DFT results

crystal, space group, system, functional, remark, result
C6H6CrN4S2, P212121, -, HSE06, -, computed band gap 3.05 eV
Ti3Y4GeO14, #166, "Ti on the Ge site, defect formation energy minimized over growth conditions", r²SCAN with HSE06 band edges, further charges may be stable, formation energy with the Fermi level at midgap 0.15 eV
Bi2NiFeHf2, #122, T/K = 600, r2SCAN, -, a-axis phonon thermal conductivity κ_ph 7.7 W m-1 K-1; lattice thermal conductivity along the b axis 7.7 W m-1 K-1; lattice thermal conductivity along the c axis 7.6 W m-1 K-1
Bi2Pt2Ca, #11, -, r²SCAN+rVV10, -, EFG tensor eigenvalue V_zz for Ca 4.62 ×10²¹ V/m²; asymmetry parameter of the electric field gradient at Ca 0.44; modulus of the calcium nuclear quadrupole coupling e²Qq/h 4.56 MHz; max. NQR freq. (Ca) 0.957 MHz
NiPt12Cu6, R-3, -, r2SCAN, -, orbital-resolved DOS at E_F for Ni 3d (eV⁻¹ per Ni atom) 1.91; orbital-resolved DOS at E_F for Pt 5d (eV⁻¹ per Pt atom) 0.79; orbital-resolved DOS at E_F for Cu 3d (eV⁻¹ per Cu atom) 0.23
MnAcCsTe3, #11, -, r²SCAN+rVV10, -, cesium 5p occupation number per atom 6.0; occupied Cs 5p band centre relative to the VBM -8.11 eV; manganese 3d occupation number per atom 5.4; occupied Mn 3d band centre relative to the VBM -2.92 eV; actinium 6d occupation number per atom 1.9; actinium 5f occupation number per atom 0.4
Ir5Nb4Hf, #123, -, r2SCAN, -, average QTAIM charge of Hf 1.63 e; average QTAIM charge of Nb 1.25 e; average QTAIM charge of Ir -1.33 e
RuC3O3Br2, #12, -, r²SCAN+rVV10, -, bromine 4p occupation number per atom 5.4; occupied Br 4p band centre relative to the VBM -1.43 eV
BeCu2SiTe4, #31, interstitial H atom, "r²SCAN, against HSE06's band edges", -, "donor depth below E_c 0.79 eV; acceptor ionization energy 0.09 eV; deepest defect transition level, from the nearer of the VBM and CBM 0.09 eV; formation energy of interstitial H⁺ with the Fermi level at the valence band maximum 1.76 eV"
SrMnS2O8, #148, -, r²SCAN+U, -, EFG tensor eigenvalue V_zz for Sr 0.55 ×10²¹ V/m²; asymmetry parameter of the electric field gradient at Sr 0.00; modulus of the strontium nuclear quadrupole coupling e²Qq/h 4.05 MHz; max. NQR freq. (Sr) 0.674 MHz; EFG tensor eigenvalue V_zz for Mn -1.19 ×10²¹ V/m²; asymmetry parameter of the electric field gradient at Mn 0.00
C-type InP3O9, #9, -, r2SCAN, -, Pugh's ratio B/G 1.37; longitudinal wave velocity 5.45 km/s; sound velocity v_T (shear mode) 3.31 km/s; average elastic wave velocity v_m 3.66 km/s; Debye temperature 460 K; minimum lattice thermal conductivity 1.2 W m-1 K-1
Sr7GeN6, #60, N interstitial, r²SCAN with HSE06 band edges, further charges may be stable, (1+/3+) CTL above the VBM 0.07 eV; (1+/3+) CTL below the CBM 2.08 eV; (0/1+) CTL above the VBM 1.37 eV; (0/1+) CTL below the CBM 0.79 eV
AlAs0.375Sb0.625/InAs on GaSb(001), -, -, HSE06+SOC, -, conduction band offset ΔE_c (positive if lower in AlAs0.375Sb0.625) -1.134 eV; valence band offset ΔE_v (positive if lower in InAs) 0.070 eV; computed E_g(AlAs0.375Sb0.625) 1.326 eV; computed E_g(InAs) 0.263 eV
InMg3Sr4, #123, -, r2SCAN, -, color coordinate L* 82; a* -4; CIELAB b* 3; CIELAB chroma C* 5
TiScN, #62, -, r2SCAN, -, E_form -1.38 eV/atom
Ni12Tb2As7, #174, -, r2SCAN, -, mean atoms-in-molecules (AIM) basin volume for Tb 15.7 Å³; mean atoms-in-molecules (AIM) basin volume for Ni 11.6 Å³; mean atoms-in-molecules (AIM) basin volume for As 16.4 Å³
Rb2TeSe2, #36, -, r²SCAN+rVV10, without LO-TO splitting, maximum zone-center phonon frequency (no LO-TO splitting) 216 cm-1
orthorhombic ZnSiO3 pyroxene, -, -, r2SCAN, -, mean atoms-in-molecules (AIM) basin volume for Zn 9.8 Å³; mean atoms-in-molecules (AIM) basin volume for Si 2.8 Å³; mean atoms-in-molecules (AIM) basin volume for O 14.3 Å³
TiCu3Ba4O9, #223, -, HSE06, -, computed direct gap E_g^dir 2.94 eV
Tc2Sc2O7, #227, -, r2SCAN, -, bulk elastic modulus 209 GPa
Mn3BaO6, #12, -, r²SCAN+U, -, bulk elastic modulus 134 GPa
OsTaLiGe, #216, -, PBEsol, -, "min. optical phonon freq. at Γ (imag. as negative) 174.2 cm-1; ⟨ε_∞⟩ 21.48; n_avg (long-wavelength limit, mean over directions) 4.635; birefringence n_∥ − n_⊥ relative to the optic axis 0.000"
C32H30O8S2, #2, -, r²SCAN+rVV10, -, computed band gap 0.74 eV
PuCu2Cl6, #14, -, r²SCAN+U+rVV10, -, first-neighbor distance r(Cu–Cl) 2.25 Å; first-neighbor distance r(Pu–Cl) 2.60 Å
InAsF6, R-3, "(11-20) surface, 15.2 Å film", PBEsol, -, surface ionization potential (IP) 7.84 eV
ScZrRh6, P63/mmc, -, r2SCAN, -, ε_2^inter(0.5 eV) 123; ε_2^inter(0.75 eV) 86; ε_2^inter(1 eV) 65; ε_2^inter(1.25 eV) 50; ε_2^inter(1.5 eV) 37; ε_2^inter(2 eV) 22
Al3IrLa2, #194, -, r2SCAN, -, rigidity modulus 36.3 GPa; elastic modulus (E) 94.6 GPa; Poisson coefficient 0.30; density ρ 7.19 g/cm3; modulus of hydrostatic compression 76.3 GPa; universal elastic anisotropy index 1.5
TaSi2, #153, -, TASK, -, density of states within about 0.4 eV of the Fermi energy 0.266 states/eV per atom
BiAg2SbTe4, #10, -, r²SCAN+rVV10, -, rigidity modulus 20.9 GPa; elastic modulus (E) 55.8 GPa; Poisson coefficient 0.33; density ρ 7.71 g/cm3; modulus of hydrostatic compression 55.8 GPa; universal elastic anisotropy index 0.59
Sr3S2I2, #12, -, r²SCAN+rVV10, -, sulfur 3p occupation number per atom 5.5; occupied S 3p band centre relative to the VBM -0.74 eV; iodine 5p occupation number per atom 5.7; occupied I 5p band centre relative to the VBM -1.64 eV
InZn2Hf2, #127, -, r2SCAN, -, E_form -0.24 eV/atom
CoPd3, R-3m, "(11-20) surface, 4.0 Å film", PBEsol, -, work function 4.73 eV